Q: What does r2SCAN+D3(BJ) give for GeCl2F3I (Cmce) (at 0.5 GPa)?
A: The mean atomic volume is 22.0 A^3/atom.